DFT results

Compound	Space group	System	Method	DOS near EF (about ±0.4 eV) [states/eV per atom]
Mg2WRh3	P4/mmm	Sn substituting for Mg, 1 in 8	optB88-vdW	0.568